DFT results

Crystal; Symmetry; Method; Remark; Result
witherite (BaCO3); -; PET-OMat (a learned potential that was trained on PBE), at its own relaxed structure and not DFT's; -; "unit cell volume (20 atoms) 320.2 Å³; volume per atom 16.01 Å³"
Hf2GaC; P63/mmc; r²SCAN; -; cell volume (Z = 2) 129.7 Å³
Rb2Ge2Se5; P21/c; r2SCAN+rVV10; -; "cell volume 2408 Å³; number of atoms in the cell 72; volume per atom 33.45 Å³"
Au5BiO5; C2/m; GGA-PBEsol; -; "cell volume 341.6 Å³; number of atoms in the cell 22; volume per atom 15.53 Å³"
RbClF; I4/mmm; r²SCAN; -; unit cell volume (Z = 4) 296.7 Å³
Mg8Ni7Ru2Rh7In8; P-4m2; r²SCAN; -; unit cell volume (32 atoms) 482.9 Å³
rhombohedral Bi; R-3m; GGA-PBEsol; -; "unit cell volume (hexagonal axes) 207.6 Å³; number of atoms in the cell 6"
C10H8P3O6V; C2; rVV10; -; "cell volume 658.3 Å³; number of atoms in the cell 56; volume per atom 11.76 Å³"
KCu7S4; P1; r²SCAN; -; "volume of the unit cell 195.1 Å³; number of formula units Z 1"
Sr2CoO2Cl2; I4/mmm; GGA-PBEsol; -; "cell volume 237.5 Å³; number of atoms in the cell 14"
LiSbS; P21/m; r²SCAN; -; "unit cell volume 141.0 Å³; number of atoms in the cell 6"
Sn2GeSi5; Cmm2; GFN1-xTB (tight binding); -; "volume of the conventional unit cell 378.0 Å³; number of atoms in the cell 16"
IrCu4Zn; Cmmm; r²SCAN; -; cell volume (12 atoms) 147.1 Å³
LaAu2ZnGa; I-4m2; PET-OMat-S (machine-learned potential); doubtful: it relaxed to a cell whose proportions differ from the given one's by over 8%; "volume of the conventional unit cell 215.4 Å³; number of formula units Z 2; volume per atom 21.54 Å³"
Ti3NbSi2; Fmm2; GGA-PBEsol; -; "cell volume 367.0 Å³; number of formula units Z 4"
KTiBr3; P63/mmc; r2SCAN+rVV10; -; "unit cell volume 291.4 Å³; number of atoms in the cell 10; volume per atom 29.14 Å³"
Mg4HgSTe4; R3m; HSE; -; "unit-cell volume (hexagonal axes) 951.4 Å³; number of formula units Z 3; volume per atom 31.71 Å³"
MnB4; Pnnm; HSE; -; unit cell volume (10 atoms) 70.94 Å³
hcp Cu; P63/mmc; GGA-PBEsol; -; cell volume (2 atoms) 22.73 Å³
Mg2AlTaO6; R3; HSE; -; "unit cell volume (hexagonal axes) 305.7 Å³; number of formula units Z 3; volume per atom 10.19 Å³"
MnGe3S2Te2; R-3m; PET-OMat-S (machine-learned potential); -; conventional cell volume (hexagonal axes, 24 atoms) 545.1 Å³
Zr2Co2Cu; Immm; r²SCAN; -; volume of the unit cell (Z = 2) 152.4 Å³
BAs; P-6m2; rev-vdW-DF2; -; "cell volume V 73.27 Å³; number of atoms in the cell 4"
BaMg4GeSi2; P4/mmm; SG4; -; cell volume V (8 atoms) 179.5 Å³
La2YIr9; R-3m; r²SCAN; -; unit-cell volume (hexagonal axes, Z = 3) 656.6 Å³
CaCu5-type YNi5; -; LDA; doubtful; "volume of the conventional unit cell 75.54 Å³; number of atoms in the cell 6"
Bi4Te3S3; Pmn21; HSE06+D3(BJ); -; "unit-cell volume (20 atoms) 575.3 Å³; volume per atom 28.77 Å³"
wurtzite CdTe; P63mc; GGA-PBEsol; -; "cell volume V 136.9 Å³; number of formula units Z 2"
LiPb2O2Cl; Cm; LDA; -; "volume of the unit cell 236.8 Å³; number of atoms in the cell 12"
LiYSn2; I4/mmm; HSE; -; unit cell volume (8 atoms) 191.3 Å³
ZrCuGe2; P4/nmm; vdW-DF3-opt1; -; "unit cell volume 129.5 Å³; number of formula units Z 2"
LaPd; Cmcm; GGA-PBEsol; -; unit cell volume (8 atoms) 196.2 Å³